First-principles data

WC run on MnFeIn2 [Fm-3m] (remark: another spin order may be lower) finished: total magnetic moment = 5.42 μB/formula unit
PBEsol run on CoPtNi2 [Pmmm] (remark: another spin order may be lower) finished: total spin moment = 3.32 μB per formula unit
r2SCAN run on Tl6TaVS8 [P-43m] finished: magnetic moment per formula unit = 0.00 μB
rev-vdW-DF2 run on InO(NO3) [Pcca] finished: net magnetic moment = 0.00 μB/formula unit
HSEsol run on BaSrI4 [P212121] finished: net magnetic moment = 0.00 μB per formula unit
r2SCAN run on Cu2CdGeSe2S2 [C2] finished: total magnetic moment = 0.00 μB per formula unit
r2SCAN run on Ca2MgPt3 [R-3m] finished: total magnetic moment = 0.00 μB/formula unit
r2SCAN+rVV10 run on TiIr2O7 [C2/c] finished: magnetic moment = 0.00 μB/formula unit
PBEsol run on LiRu3Si2 [P6/mmm] (remark: another spin order may be lower) finished: total magnetic moment per formula unit = 1.14 μB
r2SCAN run on MgHfN2 [R-3m] finished: total magnetization per formula unit = 0.00 μ_B
r2SCAN run on Co13Ir2 [P-1] finished: total spin moment = 26.26 μB per formula unit
r2SCAN+U run on Mn3FeO4 [C2/m] finished: magnetic moment = 1.00 μB per formula unit
r2SCAN run on Ba3Pt4As4 [Immm] finished: magnetic moment per formula unit = 0.00 μB
r2SCAN run on Cs13Fe2O5 [P321] finished: magnetic moment = 0.00 μB/formula unit
r2SCAN+rVV10 run on RbGeBr3 [R-3] finished: total magnetic moment per formula unit = 0.00 μB
r2SCAN+U run on CoF4 [R-3m] (remark: the magnetic order is undecided) finished: magnetic moment = 1.0 μB per formula unit
r2SCAN run on LaRuMnSi2 [F222] (remark: another spin order may be lower) finished: total magnetic moment = 3.12 μB/formula unit
HSE06 run on KDyS2 [R-3m] (remark: 4f moments left out) finished: magnetic moment = 0.00 μB/formula unit
rSCAN run on Fe6CoPdNi2 [P4mm] (remark: another spin order may be lower) finished: total magnetic moment per formula unit = 20.53 μB
r2SCAN run on Sc2NbO5 [P-1] (remark: the magnetic order is undecided) finished: magnetic moment per formula unit = 0.33 μB
BEEF-vdW run on Mn12Si5 [R32] (remark: another spin order may be lower) finished: total spin moment per formula unit = 16.85 μB
BEEF-vdW run on Fe2Pt5Ni3 [C2/m] (remark: another spin order may be lower) finished: magnetic moment = 9.74 μB/formula unit
LDA run on FeAu5 [Cmmm] (remark: another spin order may be lower) finished: magnetic moment per formula unit = 3.11 μB
PBEsol run on Mn5Ga [Cmmm] (remark: other calculations of this phase find no net moment) finished: magnetic moment = 3.39 μB/formula unit